DFT results

crystal, space group, theory, result
Ba2Pt4In3Bi, P-4m2, DFT-r2SCAN, conventional cell volume 249.9 Å³; number of atoms in the cell 10
Cu3Sn, No. 194, PET-MAD-S 1.6 (machine-learned potential), conventional cell volume (Z = 2) 112.5 Å³; volume per atom 14.07 Å³
Al5Ga3PAs7, Cm, revPBE, conventional cell volume (32 atoms) 761.3 Å³
As4CeMn3Rh3, No. 187, DFT-r2SCAN, conventional cell volume 180.2 Å³; number of formula units Z 1